Task: estimate the r²SCAN with spin–orbit coupling result for ZrSe5 [Cmcm] (remark: The undoped crystal's own electrons and holes change the coefficient by 10 μV/K or more up to 10¹⁸ per cm³ at 300 K, up to 10¹⁹ at 600 K and up to 10²⁰ at 900 K, and the second set's often at heavier doping and lower temperature too. Those values, of which some even have their sign reversed, hang on the gap, and on giving electrons and holes the same relaxation time. r2SCAN usually makes a gap too narrow. HSE06 gives these bands a gap of 0.19 eV).
Answer: ratio of c-axis electrical conductivity to relaxation time at room temperature without doping 0.44 ×10¹⁸ per Ω m s, ratio of c-axis electrical conductivity to relaxation time at 600 K without doping 3.7 ×10¹⁸ per Ω m s and ratio of c-axis electrical conductivity to relaxation time at 900 K without doping 8.9 ×10¹⁸ per Ω m s

Q: What does r²SCAN with spin–orbit coupling give for holes in GaAlO3 [Pna21] (remark: The holes are so heavy that they may hop rather than move in bands, which the calculation assumes)?
A: The maximum S²σ/τ at room temperature is 10 ×10¹⁰ W/(m K² s).

Task: estimate the r²SCAN result for Gd5Ru2O12 [C2/m].
Answer: root-mean-square displacement of oxygen atoms along a at 298 K 0.077 Å, O rms displacement from equilibrium along b, ⟨u_b²⟩^(1/2), at 298 K 0.076 Å and u_rms,∥c(O, 298 K) 0.078 Å

Task: estimate the r²SCAN result for Ca8In2Si [Immm].
Answer: plasma frequency ωp 1.60 eV, Fermi velocity vF (rms) 3.19 ×10⁵ m/s, ρ0λ product 64.8 ×10⁻¹⁶ Ω m², minimum unscreened plasma frequency 1.30 eV, max. plasma freq. 1.85 eV and resistivity–mean free path product along the best axis 49.1 ×10⁻¹⁶ Ω m²

Task: estimate the r²SCAN+rVV10 result for Cs5HAt4 [I4].
Answer: convex hull distance ΔE_hull 67 meV/atom, mass per unit volume 4.58 g cm⁻³ and SOC-corrected formation energy -1.198 eV per atom

Q: What does r²SCAN+SOC give for CaMgAu2 [P4/mmm] (+3.6% shear strain between [100] and [001])?
A: The mean density of states in a window of roughly ±0.2 eV centred on EF is 0.353 states/eV per atom, the average band velocity magnitude at EF is 8.771 10⁵ m/s, the E_strained − E_unstrained is 2.620 meV/atom and the shear stress τ is 1.155 GPa.

Q: What does BLYP give for the (010) surface of Cs2Cd2SPo2 [C2/m] (4.7 Å film)?
A: The surface electron affinity (EA) is 2.1 eV.

Task: estimate the r²SCAN result for CaPdAl [Pbcm].
Answer: electron–phonon coupling constant λ 0.24, proportion of the total e-ph coupling strength λ carried by the three lowest-lying branches 16 %, Tc 0.00 K, anisotropic Tc 0.00 K, renormalized Sommerfeld coefficient γ0(1 + λep) 3.0 mJ/(K² mol of formula units) and total density of states at EF (spin up + spin down) 0.34 per eV per atom